Simulation summary

- Ba3PtO (space group No. 221): r2SCAN+rVV10 net moment 0.00 μB/formula unit
- LaZn3P3 (space group No. 194): DFT (r2SCAN) magnetic moment 0.00 μB per formula unit
- Mg3RuO6 (space group No. 148): DFT (r2SCAN) magnetic moment 2.0 μB/formula unit
- NaAcN2H2 (space group No. 12): DFT (r2SCAN) total magnetic moment 0.00 μB per formula unit
- NaLi3Pt2Bi2 (space group Amm2): DFT (r2SCAN) net magnetic moment 0.00 μB per formula unit
- Fe8Zn (space group I4/mmm): vdW-DF2 magnetic moment 17.53 μB/formula unit
- MoB4 (space group Immm): r2SCAN+rVV10 magnetic moment 0.00 μB per formula unit
- theta-tantalum mononitride: DFT (r2SCAN) magnetic moment 0.00 μB per formula unit
- TiTcO4 (space group No. 65): r2SCAN+U net magnetic moment 0.00 μB/formula unit
- PrZn5 (space group P6/mmm): DFT-PBE (remark: other calculations of this phase find no net moment) magnetic moment 2.40 μB/formula unit
- Bi2HgO4 (space group No. 12): r2SCAN+D4 total magnetic moment per formula unit 0.00 μB
- LiGdSe2 (space group No. 166): RPBE+U (remark: other calculations of this phase find no net moment) total magnetic moment 7.00 μB per formula unit
- SrLaRh4 (space group No. 216): DFT (r2SCAN) magnetic moment 0.00 μB per formula unit
- ZrVSe4 (space group No. 12): r2SCAN-L total magnetic moment 1.09 μB/formula unit
- Pt3In2Ga (space group No. 191): r2SCAN+rVV10 net moment per formula unit 0.00 μB
- AlCoO3 (space group No. 221): DFT (LDA) (remark: another spin order may be lower) magnetic moment per formula unit 1.04 μB
- AgNbO(SeO3)2 (space group No. 63): HSE06+D3 total magnetic moment 0.00 μB per formula unit
- Rb2AgHoF6 (space group No. 123): DFT-PBEsol (remark: another spin order may be lower) total magnetic moment per formula unit 3.83 μB
- Na4CuPdF8 (space group No. 2): vdW-DF-cx (remark: another spin order may be lower) net magnetic moment 1.00 μB per formula unit
- InAlP2 (space group I212121): DFT (r2SCAN) total spin moment 0.00 μB/formula unit
- TiNi7 (space group No. 187): r2SCAN+rVV10 magnetic moment 2.33 μB/formula unit
- Pd8P (space group No. 189): DFT-PBEsol total magnetic moment 0.00 μB/formula unit
- NaLi2VO4 (space group No. 31): PBE+U net moment m per formula unit 0.00 Bohr magnetons
- NiPtO3 (space group No. 14): r2SCAN+U total magnetic moment per formula unit 0.00 μB
- YZrNbO6 (space group Pban): DFT (r2SCAN) magnetic moment per formula unit 0.00 μB
- Fe5Ir (space group Cmmm): DFT (LDA) magnetic moment per formula unit 12.25 μB
- LiMg6Rh (space group No. 139): DFT (r2SCAN) magnetic moment per formula unit 0.00 μB
- Y2MnCo3 (space group No. 15): DFT (r2SCAN) total magnetic moment 6.16 μB per formula unit
- GdCd5AlSn5Sb3As9 (space group No. 1): HSEsol (remark: the magnetic order is undecided) net magnetic moment 7.00 μB per formula unit
- RbY3In2Se6 (space group No. 2): r2SCAN+rVV10 net moment per formula unit 0.00 μB
- Sr16Y7Bi8TiO48 (space group No. 1): r2SCANh (remark: the magnetic order is undecided) magnetic moment per formula unit 1.00 μB
- K3As7 (space group No. 173): r2SCAN+rVV10 net moment m per formula unit 0.00 Bohr magnetons